Calculated properties

Formula & Symmetry & Method & Volume-normalised absorption cross-section of a small spherical particle in water over 400–700 nm [μm²/μm³] & Volume-normalised absorption cross-section of a small spherical particle in water over 700–1350 nm [μm²/μm³] \\
\hline
ordered Ta$_{0.75}$Nb$_{0.25}$Mo$_2$ & Immm & r2SCAN & 9.7 & 4.0 \\
nickel platinum germanide (NiPtGe$_2$) & Pmc2$_1$ & r2SCAN & 13 & 5.3 \\
MgCo4Sn6 & I-42m & r2SCAN & 8.4 & 3.9 \\
ScNi$_4$Zn intermetallic & F-43m & r2SCAN & 20 & 3.5 \\
TiMnAl$_6$ intermetallic & P4/mmm & r2SCAN & 8.7 & 3.4 \\
ruthenium gallium phosphide (Ru$_2$GaP) & P4/mmm & r2SCAN & 8.7 & 8.1 \\
yttrium tin sulfide (Y$_3$SnS$_2$) & Immm & r2SCAN & 17 & 12 \\
thulium platinum silicide (TmPt$_2$Si) & Pnma & r2SCAN & 14 & 5.4 \\
YScCu$_3$ intermetallic & Cmcm & r2SCAN & 29 & 3.5 \\
LaPd6In6 & Immm & r2SCAN & 20 & 4.8 \\
platinum indium arsenide (Pt$_3$In$_2$As) & Cmcm & r2SCAN & 19 & 5.7 \\
ScNiIn intermetallic & P-62m & r2SCAN & 15 & 5.5 \\
AgZn5Al6 & Cmmm & r2SCAN & 6.0 & 0.83 \\
Ru$_5$Rh$_7$ intermetallic & Cmmm & r2SCAN & 5.7 & 1.5 \\
Y$_4$Bi$_2$PSe & P2/m & r2SCAN+rVV10 & 11 & 6.7 \\
RuRh intermetallic & P-6m2 & r2SCAN & 6.0 & 2.1 \\
Y$_2$Ga$_4$Al$_3$ intermetallic & Cmce & r2SCAN & 10 & 3.3 \\
calcium rhodium zinc arsenide (Ca$_2$Rh$_4$ZnAs$_3$) & P-4m2 & r2SCAN & 22 & 5.3 \\
TaCoRu2 & P4/mmm & r2SCAN & 8.4 & 3.9 \\
La$_3$Mg$_7$Pd$_4$ intermetallic & C2/m & r2SCAN & 26 & 4.6 \\
HfCoAl$_2$ intermetallic & Cmcm & r2SCAN & 16 & 5.0 \\
Sc$_2$Ir$_3$Al intermetallic & P6$_3$/mmc & r2SCAN & 13 & 4.6 \\
Zr$_2$Rh$_4$Zn$_3$ intermetallic & C2/m & r2SCAN & 13 & 5.0 \\
Zr$_2$Pt$_2$In intermetallic & P4$_2$/mnm & r2SCAN & 13 & 4.9 \\
Y$_2$ZrIr$_2$In$_3$ intermetallic & Amm2 & r2SCAN & 16 & 4.7 \\
AlZr4Se8 & F-43m & r2SCAN & 11 & 6.2 \\
BaPdAl$_2$ intermetallic & Cmcm & r2SCAN & 26 & 7.9 \\
Ta$_4$NiGa intermetallic & P4/mcc & r2SCAN & 12 & 4.0 \\
Ta$_4$Ir$_5$Al intermetallic & Pmmm & r2SCAN & 10 & 7.0 \\
Ti$_4$SiPN$_2$ & P-6m2 & r2SCAN & 14 & 4.5 \\
RhZnIn intermetallic & P-62m & r2SCAN & 20 & 5.5 \\
Y$_2$Ru$_5$GeSi$_2$ & P4/mbm & r2SCAN & 9.8 & 5.6 \\